First-principles data

In/AlN (000-1) metal-semiconductor junction by r²SCAN with HSE06 band edges (remark: this method failed its lab check) → electron barrier 3.46 eV, hole barrier 2.15 eV